Compound  Symmetry  System  Method  Remark  Result
rhombohedral LaGaO₃  No. 167  native oxygen interstitial (Oᵢ), under the most favorable growth conditions for the defect  r²SCAN with HSE06 band edges  further charges may be stable  formation energy (charge 0, Fermi level at VBM) 3.03 eV; formation energy (charge -1, Fermi level at VBM) 6.15 eV; formation energy (charge -2, Fermi level at VBM) 8.91 eV
α-GeTe  No. 160  chlorine-on-tellurium substitution (ClTe), under the most favorable growth conditions for the defect  r²SCAN+rVV10 with HSE06 band edges  further charges may be stable  formation energy (charge +1, Fermi level at VBM) 0.75 eV; formation energy (charge 0, Fermi level at VBM) 1.48 eV
monoclinic BiGaIr₂S₆  No. 11  missing gallium atom (VGa), under the most favorable growth conditions for the defect  r²SCAN with HSE06 band edges  further charges may be stable  formation energy (charge +1, Fermi level at VBM) 2.47 eV; formation energy (charge -1, Fermi level at VBM) 2.03 eV; formation energy (charge -2, Fermi level at VBM) 2.88 eV; formation energy (charge -3, Fermi level at VBM) 4.09 eV
tetragonal K₂Mg₂AsP  No. 99  lithium-on-magnesium substitution (LiMg), under the most favorable growth conditions for the defect  r²SCAN+rVV10 with HSE06 band edges  further charges may be stable  formation energy (charge +1, Fermi level at VBM) 1.74 eV; formation energy (charge 0, Fermi level at VBM) 0.83 eV; formation energy (charge -1, Fermi level at VBM) 1.08 eV
trigonal Ca₂Bi₂Se₅  No. 164  selenium-on-bismuth antisite defect (SeBi), under the most favorable growth conditions for the defect  r²SCAN+rVV10 with HSE06 band edges  further charges may be stable  formation energy (charge +1, Fermi level at VBM) 0.59 eV; formation energy (charge 0, Fermi level at VBM) 1.19 eV; formation energy (charge -1, Fermi level at VBM) 1.74 eV
cubic Zn₂Ti₃O₈  -  missing titanium atom (VTi), under the most favorable growth conditions for the defect  r²SCAN with HSE06 band edges  -  formation energy (charge +4, Fermi level at VBM) 3.15 eV; formation energy (charge +3, Fermi level at VBM) 3.27 eV; formation energy (charge +1, Fermi level at VBM) 4.35 eV; formation energy (charge -1, Fermi level at VBM) 8.00 eV; formation energy (charge -2, Fermi level at VBM) 10.38 eV
monoclinic Ba₆Te₃SeS₂  No. 12  potassium-on-barium substitution (KBa), Wyckoff 8j, (x, y, z) = (0.25, 0.33, 0.73), defect E_f minimized over growth conditions  r²SCAN+rVV10 with HSE06 band edges  further charges may be stable  formation energy (charge 0, Fermi level at VBM) 0.76 eV; formation energy (charge -1, Fermi level at VBM) 1.18 eV
orthorhombic Li₃P₇  No. 19  germanium-on-phosphorus substitution (GeP), 4a site (0.03, 0.94, 0.57), most favorable growth conditions for the defect  r²SCAN with HSE06 band edges  further charges may be stable  formation energy (charge 0, Fermi level at VBM) 1.15 eV; formation energy (charge -1, Fermi level at VBM) 1.82 eV
stannite-type CuZn₂GaSe₄  -  nitrogen-on-selenium substitution (NSe), under the most favorable growth conditions for the defect  r²SCAN with HSE06 band edges  -  formation energy (charge 0, Fermi level at VBM) 3.00 eV; formation energy (charge -1, Fermi level at VBM) 3.06 eV
orthorhombic WMoSe₄  No. 35  missing selenium atom (VSe), site 4e, (x, y, z) = (0, 0.12, 0.33), μ limit with the lowest defect E_form  r²SCAN+rVV10 with HSE06 band edges  -  formation energy (charge 0, Fermi level at VBM) 1.97 eV; formation energy (charge -1, Fermi level at VBM) 2.90 eV; formation energy (charge -2, Fermi level at VBM) 4.50 eV; formation energy (charge -3, Fermi level at VBM) 6.67 eV
triclinic FeSi₄P₄  No. 1  germanium-on-phosphorus substitution (GeP), 1a site (0.63, 0.4, 0.12), most favorable growth conditions for the defect  r²SCAN with HSE06 band edges  -  formation energy (charge 0, Fermi level at VBM) 1.24 eV; formation energy (charge -1, Fermi level at VBM) 2.11 eV
tetragonal Mg₂Cd₃TeS₄  No. 119  hydrogen in an interstitial position (Hᵢ), under the most favorable growth conditions for the defect  r²SCAN+rVV10 with HSE06 band edges  -  formation energy (charge +1, Fermi level at VBM) 0.81 eV; formation energy (charge -1, Fermi level at VBM) 2.97 eV
hexagonal LaHPo  No. 187  copper in an interstitial position (Cuᵢ), under the most favorable growth conditions for the defect  r²SCAN with HSE06 band edges  -  formation energy (charge +2, Fermi level at VBM) -0.79 eV; formation energy (charge +1, Fermi level at VBM) -0.60 eV; formation energy (charge 0, Fermi level at VBM) 1.61 eV
CuAu-ordered Ga₂AsP  -  missing phosphorus atom (VP), under the most favorable growth conditions for the defect  r²SCAN with HSE06 band edges  further charges may be stable  formation energy (charge +3, Fermi level at VBM) 1.90 eV; formation energy (charge +2, Fermi level at VBM) 2.01 eV; formation energy (charge +1, Fermi level at VBM) 1.95 eV; formation energy (charge 0, Fermi level at VBM) 2.88 eV; formation energy (charge -1, Fermi level at VBM) 3.77 eV; formation energy (charge -2, Fermi level at VBM) 5.43 eV
orthorhombic Bi₄Se₃S₃  No. 26  promethium-on-bismuth substitution (PmBi), 2b (0.5 0.42 0.97), allowed μi giving the lowest defect E_form  r²SCAN+rVV10 with HSE06 band edges  -  formation energy (charge +2, Fermi level at VBM) 0.50 eV; formation energy (charge 0, Fermi level at VBM) 0.27 eV
Mg3CdTe4  P-43m  Ni on Mg's site, in the growth that favours it most  r²SCAN+rVV10 with HSE06 band edges  -  formation energy (charge +2, Fermi level at VBM) 1.10 eV; formation energy (charge +1, Fermi level at VBM) 0.60 eV; formation energy (charge 0, Fermi level at VBM) 0.97 eV; formation energy (charge -1, Fermi level at VBM) 2.78 eV; formation energy (charge -2, Fermi level at VBM) 5.91 eV
tetragonal In₂GeSe  No. 122  nitrogen-on-selenium substitution (NSe), under the most favorable growth conditions for the defect  r²SCAN+rVV10 with HSE06 band edges  -  formation energy (charge 0, Fermi level at VBM) 2.39 eV; formation energy (charge -1, Fermi level at VBM) 2.43 eV
rhombohedral Sr₂CuO₂Br  No. 166  copper-on-strontium antisite defect (CuSr), under the most favorable growth conditions for the defect  r²SCAN with HSE06 band edges  -  formation energy (charge 0, Fermi level at VBM) 1.36 eV; formation energy (charge -1, Fermi level at VBM) 3.17 eV; formation energy (charge -2, Fermi level at VBM) 8.09 eV; formation energy (charge -3, Fermi level at VBM) 12.23 eV
akimotoite (MgSiO₃)  No. 148  native magnesium interstitial (Mgᵢ), under the most favorable growth conditions for the defect  r²SCAN with HSE06 band edges  further charges may be stable  formation energy (charge +2, Fermi level at VBM) -5.33 eV
Ag2MgGeO4  I-4  Li on Mg's site, in equilibrium with the phases into which the crystal would decompose  r²SCAN with HSE06 band edges  further charges may be stable  formation energy (charge 0, Fermi level at VBM) 0.66 eV; formation energy (charge -1, Fermi level at VBM) 1.67 eV
calcium ferrite-type SrSc₂O₄  -  magnesium-on-scandium substitution (MgSc), 4c position, (x, y, z) = (0.07, 0.25, 0.39), growth chemical potentials minimizing the defect's E_form  r²SCAN with HSE06 band edges  -  formation energy (charge +1, Fermi level at VBM) 1.18 eV; formation energy (charge 0, Fermi level at VBM) 1.48 eV; formation energy (charge -1, Fermi level at VBM) 2.41 eV
rhombohedral NaSmSe₂  No. 166  missing samarium atom (VSm), under the most favorable growth conditions for the defect  r²SCAN+rVV10 with HSE06 band edges  further charges may be stable  formation energy (charge +3, Fermi level at VBM) 1.21 eV; formation energy (charge +2, Fermi level at VBM) 1.54 eV; formation energy (charge +1, Fermi level at VBM) 1.84 eV; formation energy (charge 0, Fermi level at VBM) 3.05 eV; formation energy (charge -1, Fermi level at VBM) 3.69 eV; formation energy (charge -2, Fermi level at VBM) 4.44 eV
orthorhombic SrCa₃Ge₂  No. 26  lithium-on-calcium substitution (LiCa), 2b (0.5 0.18 0.67), allowed μi giving the lowest defect E_form  r²SCAN with HSE06 band edges  -  formation energy (charge 0, Fermi level at VBM) 0.58 eV; formation energy (charge -1, Fermi level at VBM) 0.59 eV
orthorhombic MgB₇  No. 74  hydrogen in an interstitial position (Hᵢ), under the most favorable growth conditions for the defect  r²SCAN with HSE06 band edges  -  formation energy (charge +1, Fermi level at VBM) -0.13 eV; formation energy (charge -1, Fermi level at VBM) 3.92 eV